First-principles data

orthorhombic SiTaW (210) (Pnma)
functional: the study of adsorption in HSE06+D4 (starting from r2SCAN's structures)
adsorption energy of H by HSE06+D4: -1.05 eV